Calculated properties

crystal, space group, functional, result
Be3CoCr3B2, #189, PBEsol, magnetic moment 1.76 μB/formula unit
Heusler SnHfPd2, -, r2SCAN, net magnetic moment per formula unit 0.00 μB